Q: What does r2SCAN give for C14 CeOs₂ (remark: metallic, and in good metals electrons carry most of the heat)?
A: The electronic thermal conductivity by Wiedemann Franz at 300 K (PBEsol + spin-orbit coupling) is 6.9 W/(m K), the bulk over shear modulus is 8.15, the longitudinal sound speed is 4.00 km/s, the transverse sound speed is 1.30 km/s, the mean sound speed is 1.48 km/s, the Debye temperature is 167 K and the minimum lattice thermal conductivity is 0.53 W/(m K).

Q: What does r2SCAN give for Mn2Ga5 (P4/mbm) (at 300 K) (remark: metallic, and in good metals electrons carry most of the heat; the lattice part leaves out scattering by electrons, so may be too high)?
A: The electronic thermal conductivity by Wiedemann Franz at 300 K (PBEsol) is 21 W/(m K), the lattice thermal conductivity is 5.2 W/(m K), the isotopically pure lattice thermal conductivity is 5.2 W/(m K), the lattice thermal conductivity in 100 nm grains is 4.4 W/(m K), the lattice thermal diffusivity is 2.0 mm²/s, the isochoric heat capacity is 2.64 MJ/(m³ K) and the heat capacity weighted anharmonic linewidth percent of frequency is 1.6.